DFT results

| Crystal | Symmetry | Case | Method | Remark | Result |
|---|---|---|---|---|---|
| ilmenite-type ZnTiO3 | R-3 | interstitial Zn | r2SCAN with HSE06 band edges | further charges may be stable | transition level above valence band (+2/0) 3.89 eV; transition level below conduction band (+2/0) 0.88 eV |
| Au1 S2 Y1 | R-3m | Y_Au defect | HSE | further charges may be stable | transition level above valence band (+2/0) 1.60 eV; transition level below conduction band (+2/0) 1.16 eV |
| Be5 Se2 Te3 | I-4m2 | H_i defect | r2SCAN with HSE06 band edges | - | transition level above valence band (+1/-1) 0.87 eV; transition level below conduction band (+1/-1) 1.78 eV |
| I3 Na1 O8 | P-4 | O_i defect | r2SCAN with HSE06 band edges | - | transition level above valence band (+2/+1) 1.50 eV; transition level below conduction band (+2/+1) 3.15 eV |
| B1 MgO | - | nearest-neighbor B_Mg–B_Mg pair | r²SCAN | - | transition level above valence band (+2/0) 2.89 eV; transition level above valence band (0/-1) 5.41 eV |
| Ag1 Cu1 S1 | Pnma | H_i defect | HSE | - | transition level above valence band (+1/-1) 0.59 eV; transition level below conduction band (+1/-1) 0.63 eV |
| chalcopyrite AgInS2 | I-42d | Sr_Ag defect | r2SCAN with HSE06 band edges | - | transition level above valence band (+1/0) 1.44 eV; transition level below conduction band (+1/0) 0.02 eV |
| 1T-TiS2 | - | P_S defect | DD-RSH-CAM | - | transition level above valence band (+1/-1) 0.12 eV; transition level below conduction band (+1/-1) 0.51 eV |
| Ba2 Bi1 In1 S5 | Cmc21 | Sn_Bi defect | r2SCAN+rVV10 with HSE06 band edges | further charges may be stable | transition level above valence band (+1/-1) 1.34 eV; transition level below conduction band (+1/-1) 0.94 eV |
| Ca5 S4 Se1 | C2/m | Ca_i defect | HSE | further charges may be stable | transition level above valence band (+2/+1) 3.04 eV; transition level below conduction band (+2/+1) 0.19 eV; transition level above valence band (+1/0) 3.18 eV; transition level below conduction band (+1/0) 0.05 eV |
| 2H-WTe2 | - | N_Te defect | r2SCAN+rVV10 with HSE06 band edges | - | transition level above valence band (0/-1) 0.47 eV; transition level below conduction band (0/-1) 0.77 eV |
| Ag2 Al1 Ga1 Te4 | I-4 | V_Al defect | r2SCAN+rVV10 with HSE06 band edges | further charges may be stable | transition level above valence band (-2/-3) 1.11 eV; transition level below conduction band (-2/-3) 0.53 eV |
| Mg2NbN3 | C2/c | Nb on Mg's site | r2SCAN with HSE06 band edges | further charges may be stable | transition level above valence band (+3/+2) 1.47 eV; transition level below conduction band (+3/+2) 0.83 eV |
| CdInPSe | R3m | Cd vacancy | DD-RSH-CAM | further charges may be stable | transition level above valence band (+2/-1) 0.39 eV; transition level below conduction band (+2/-1) 1.17 eV; transition level above valence band (-1/-2) 1.07 eV; transition level below conduction band (-1/-2) 0.49 eV |
| CdMoTeO6 | P-421m | Te on Mo's site | HSE | - | transition level above valence band (+2/0) 1.15 eV; transition level below conduction band (+2/0) 3.18 eV; transition level above valence band (0/-2) 2.73 eV; transition level below conduction band (0/-2) 1.60 eV |
| As2 Cs1 Se3 | Pnma | Cl_Se defect, Wyck. 4c, x/a = 0.09, y/b = 0.25, z/c = 0.59 | r2SCAN+rVV10 with HSE06 band edges | - | transition level above valence band (+1/0) 1.16 eV; transition level below conduction band (+1/0) 0.91 eV; transition level above valence band (0/-1) 1.28 eV; transition level below conduction band (0/-1) 0.80 eV |